DFT results

crystal; space group; case; functional; calculated excitation energy of the lowest bright exciton (using the G0W0 quasiparticle gap) [eV]
alpha-LiAlO2; -; gap: G0W0; the Bethe-Salpeter equation (on r²SCAN's bands, from G0W0's gap); 9.48
Li2BeO2; P-3m1; gap: G0W0; the Bethe-Salpeter equation (on r²SCAN's bands, from G0W0's gap); 7.67
CsInCl3; Fm-3m; gap: G0W0; the Bethe-Salpeter equation (on r²SCAN's bands, from G0W0's gap); 3.27
ZnSb2O4; P42/mbc; gap: G0W0; the Bethe-Salpeter equation (on r²SCAN's bands, from G0W0's gap); 4.07
CsNb(PO4)2; P2_1/m; gap: G0W0; the Bethe-Salpeter equation (on r²SCAN's bands, from G0W0's gap); 4.01
Ba3SnSi2O9; C2/c; gap: G0W0; the Bethe-Salpeter equation (on r²SCAN's bands, from G0W0's gap); 5.01
CsTa(PO4)2; P2_1/m; gap: G0W0; the Bethe-Salpeter equation (on r²SCAN's bands, from G0W0's gap); 4.93
CaSiN2; Pca2_1; gap: G0W0; the Bethe-Salpeter equation (on r²SCAN's bands, from G0W0's gap); 5.53
Mg3ZnTa2O9; P3c1; gap: G0W0; the Bethe-Salpeter equation (on r²SCAN's bands, from G0W0's gap); 5.57
RbTaB6O12; R-3c; gap: G0W0; the Bethe-Salpeter equation (on r²SCAN's bands, from G0W0's gap); 5.86